Simulation summary

Crystal; Symmetry; Case; Functional; Remark; Result
Y4C7; P21/c; P_C, 2a site (0, 0, 0), most favorable growth conditions for the defect; r²SCAN with HSE06 band edges; Its formation energy is below zero at every Fermi level, so either the crystal takes up this defect in bulk, or a competing phase that would limit it isn't listed; "defect formation energy at the valence band maximum (q = +1) -0.47 eV; defect formation energy at the valence band maximum (q = 0) -0.17 eV"
Sr3GeO5; P4/ncc; Ge vacancy, in the growth that favours it most; r²SCAN with HSE06 band edges; -; "defect formation energy at the valence band maximum (q = +2) 2.19 eV; defect formation energy at the valence band maximum (q = +1) 2.78 eV; defect formation energy at the valence band maximum (q = 0) 3.64 eV; defect formation energy at the valence band maximum (q = -1) 5.54 eV; defect formation energy at the valence band maximum (q = -2) 7.46 eV; defect formation energy at the valence band maximum (q = -3) 9.87 eV"
La3Mo4O16F; P-1; F_O, 2i, frac. coords. 0.45 0.83 0.0, growth conditions minimizing the defect's E_form; r²SCAN with HSE06 band edges; -; "defect formation energy at the valence band maximum (q = +1) -2.64 eV; defect formation energy at the valence band maximum (q = 0) 1.36 eV; defect formation energy at the valence band maximum (q = -1) 6.01 eV"
Ga27As26N; P1; Vac_Ga, 1a site (0.52, 0.04, 0.84), most favorable growth conditions for the defect; r²SCAN with HSE06 band edges; -; "defect formation energy at the valence band maximum (q = +1) 2.99 eV; defect formation energy at the valence band maximum (q = 0) 3.81 eV; defect formation energy at the valence band maximum (q = -1) 4.11 eV; defect formation energy at the valence band maximum (q = -2) 4.41 eV; defect formation energy at the valence band maximum (q = -3) 4.90 eV"